Calculated properties

crystal & symmetry & theory & result \\
\hline
ilmenite-type LiAsO3 & - & r²SCAN & high-frequency edge of the phonon DOS 781 cm-1; highest LO phonon frequency at Γ 779 cm-1; first moment of the normalized phonon density of states 443 cm-1; Debye temperature Θ_D based on the mean phonon frequency ⟨ω⟩ 850 K; largest phonon band gap 0 cm-1; zero-point energy correction 82.4 meV per atom \\
PdGaF6 & P-1, No. 2 & r²SCAN & closest Ga–F contact distance 1.83 angstrom; closest Pd–F contact distance 1.96 angstrom \\
ZnInAlSe4 & I-4, No. 82 & r2SCAN+rVV10 & closest Al–Se contact distance 2.40 angstrom; closest Zn–Se contact distance 2.47 angstrom; closest In–Se contact distance 2.59 angstrom \\
Cs3ZnCl5 & I4/mcm, No. 140 & r2SCAN + SOC & valence-band spin-splitting energy 0.00 meV; valence-band spin-splitting coefficient α 0.00 eV Å; conduction band spin-splitting energy 0.00 meV; spin-splitting parameter α of the conduction band 0.00 eV Å \\